DFT results

According to DFT-PBEsol, Ru2Ti (space group Fd-3m, cubic) (on the lattice of TiCo2) has a density of states within about 0.2 eV of the Fermi energy of 0.952 states/eV per atom.